First-principles data

* alpha-hafnium metal: PBEsol + spin-orbit coupling λ 0.42, relative contribution of the three lowest phonon branches to λ 61 %, superconducting critical temperature T_c 0.28 K, superconducting critical temperature T_c (anisotropic calculation) 0.32 K, McMillan T_c 0.32 K, Tc (Allen-Dynes) 0.33 K [measured: electron–phonon coupling constant 0.34 (by McMillan's formula), superconducting temperature 0.13 K (crystalline bulk element, uncharged)]
* TaMoC (No. 129): r2SCAN λ 1.17, relative contribution of the three lowest phonon branches to λ 49 %, superconducting critical temperature T_c 16 K, superconducting critical temperature T_c (anisotropic calculation) 18 K, McMillan T_c 17 K, Tc (Allen-Dynes) 18 K
* DyPtSi (No. 62): r2SCAN λ 0.52, relative contribution of the three lowest phonon branches to λ 18 %, SC transition temperature with 4f magnetism ignored 1.1 K, SC transition temperature including gap anisotropy in the absence of 4f moments 1.3 K, critical temperature T_c from McMillan's formula with 4f magnetism ignored 1.3 K, T_c (Allen-Dynes, no 4f moments) 1.3 K
* BaMg₂Si₂ (No. 139): r2SCAN λ 0.21, relative contribution of the three lowest phonon branches to λ 16 %, superconducting critical temperature T_c 0.00 K, superconducting critical temperature T_c (anisotropic calculation) 0.00 K, renormalized Sommerfeld coefficient γ_0(1 + λ_ep) 2.1 mJ/(K² mol of formula units), N(E_F) for both spins 0.15 per eV per atom
* Sc₃TlB (No. 221): r2SCAN λ 0.60, relative contribution of the three lowest phonon branches to λ 16 %, superconducting critical temperature T_c 3.0 K, superconducting critical temperature T_c (anisotropic calculation) 3.1 K, McMillan T_c 3.6 K, Tc (Allen-Dynes) 3.7 K
* hexagonal tantalum heminitride (No. 162): r2SCAN λ 0.40, relative contribution of the three lowest phonon branches to λ 39 %, superconducting critical temperature T_c 0.34 K, superconducting critical temperature T_c (anisotropic calculation) 0.41 K, McMillan T_c 0.37 K, Tc (Allen-Dynes) 0.38 K
* ZrTiAs (No. 139): r2SCAN λ 0.21, relative contribution of the three lowest phonon branches to λ 21 %, superconducting critical temperature T_c 0.00 K, superconducting critical temperature T_c (anisotropic calculation) 0.00 K, renormalized Sommerfeld coefficient γ_0(1 + λ_ep) 3.7 mJ/(K² mol of formula units), N(E_F) for both spins 0.43 per eV per atom
* Ti3GeN (Cmcm): r2SCAN λ 0.33, relative contribution of the three lowest phonon branches to λ 15 %, superconducting critical temperature T_c 0.00 K, superconducting critical temperature T_c (anisotropic calculation) 0.00 K, renormalized Sommerfeld coefficient γ_0(1 + λ_ep) 7.2 mJ/(K² mol of formula units), N(E_F) for both spins 0.46 per eV per atom